With DFT-PBEsol, we obtain for GaAlB₂N₄ (space group Amm2, no. 38) a unit cell volume (16 atoms) of 131.3 Å³.